Formula; Symmetry; Functional; Remark; Result
AuFeV2O7; No. 5; optB88-vdW; another spin order may be lower; total magnetic moment 4.99 μB per formula unit
thortveitite-type dimanganese diphosphate; -; PBEsol; not the ground state; magnetic moment 10.00 μB/formula unit
Gd2Fe2Br; No. 194; r2SCAN; the magnetic order is undecided; net moment per formula unit 12.4 μB
NaTlRhMo2O3(PO4)3; No. 11; r2SCANh; the magnetic order is undecided; net moment 2.00 μB/formula unit
Ca16N8SeF7; No. 2; HSE06; the magnetic order is undecided; magnetic moment 1.00 μB per formula unit
TlScO2; R-3m; r2SCAN; -; magnetic moment 0.00 μB per formula unit
γ-HMnO2; -; HSE06; -; total spin moment per formula unit 0.00 μB
Fe2Co2NiAl5; No. 123; r2SCAN; -; net magnetic moment 0.00 μB/formula unit
Zr2Cu4As5; No. 139; r2SCAN; -; total spin moment per formula unit 0.00 μB
Ca3YBC5; No. 6; r2SCAN; -; net magnetic moment 0.00 μB/formula unit
olivine-type Mg2GeSe4; -; r2SCAN+rVV10; -; net magnetic moment 0.00 μB/formula unit
CrSnAsO6; No. 149; r2SCAN+U; -; total spin moment 0.00 μB/formula unit
FeIr3; No. 221; LDA; doubtful; total magnetic moment 0.00 μB per formula unit
Na2DyScSe4; No. 166; LDA; 4f moments left out; total magnetic moment 0.00 μB per formula unit
CrO(PO4); No. 9; r2SCAN+U; -; total magnetic moment 0.00 μB per formula unit
TiV2C3; No. 71; r2SCAN; -; total spin moment 0.00 μB per formula unit